At the DFT (r2SCAN) level, Fe4YSb2 (space group P42/mnm, #136) shows a formation energy relative to the convex hull of 214 meV per atom, an E_coh per atom of 4.17 eV/atom, a DOS(E_F) of 0.55 per eV per atom, a γ_bare of 9.03 mJ/(mol K²), a mass density of 7.45 g/cm³ and a formation energy per atom including spin-orbit coupling of -0.184 eV/atom.

At the r2SCAN+rVV10 level, amorphous germanium-selenium-sulfur (28 at.% Ge, 20 at.% Se and 52 at.% S) (remark: a learned potential made the glass) shows a vibrational entropy at 300 K of 3.98 k_B per atom and a zero-point energy of 39.2 meV per atom.

At the PBEsol+DMFT level, PdHfSc2 (space group P4/mmm, #123) shows a Sommerfeld coefficient of 12.936 mJ/(mol K²).

At the DFT (r2SCAN) level, Rh7Ru5 (space group Cmmm, #65) shows a formation energy relative to the convex hull of 37 meV per atom, an E_coh per atom of 5.77 eV/atom, a DOS(E_F) of 0.91 per eV per atom, a γ_bare of 25.6 mJ/(mol K²) and a mass density of 12.45 g/cm³.

According to PBEsol+DMFT, a (100)-oriented surface of NiSrSiN (space group P4/nmm, #129) (film thickness 7.5 Å) has a Sommerfeld coefficient of 1.900 mJ/(mol K²).

At the PBEsol+DMFT level, W2MoPt (space group P4/mmm) shows a Sommerfeld coefficient of 7.704 mJ/(mol K²).

At the PBEsol+DMFT level, Au2VZr5 (space group P-4m2, #115) (remark: not the ground state) shows a Sommerfeld coefficient of 44.928 mJ/(mol K²).

According to DFT (r2SCAN), ZnAuCu6 (space group P-6m2, #187) has a formation energy relative to the convex hull of 21 meV per atom, an E_coh per atom of 3.57 eV/atom, a DOS(E_F) of 0.29 per eV per atom, a γ_bare of 5.52 mJ/(mol K²), a mass density of 10.66 g/cm³ and a formation energy per atom including spin-orbit coupling of -0.048 eV/atom.

According to r2SCAN+U, VO2 (vanadium(IV) oxide) (space group Pbca, #61) has a vibrational entropy at 50 K of 0.9 J/(mol K), a vibrational entropy at 100 K of 6.9 J/(mol K), a vibrational entropy at 200 K of 26.4 J/(mol K), a vibrational entropy at 298 K of 45.6 J/(mol K), a vibrational entropy at 600 K of 89.1 J/(mol K) and a vibrational entropy at 1000 K of 125.4 J/(mol K). In the lab, V2O4 (P21/c) shows a standard entropy of 103.53 J/(mol K) (single crystal, 298.15 K).

At the PBEsol+DMFT level, Sc2TaCo (space group Imm2) shows a Sommerfeld coefficient of 10.072 mJ/(mol K²).

At the PBEsol+DMFT level, RuMo (space group Pmma, #51) (cell parameters taken from MoPt) shows a Sommerfeld coefficient of 7.854 mJ/(mol K²).

At the r2SCAN+rVV10 level, IrY7Se5 (space group Cmc21, #36) shows a formation energy relative to the convex hull of 17 meV per atom, an E_coh per atom of 5.70 eV/atom, a DOS(E_F) of 0.39 per eV per atom, a γ_bare of 12.1 mJ/(mol K²), a mass density of 6.27 g/cm³ and a formation energy per atom including spin-orbit coupling of -1.735 eV/atom.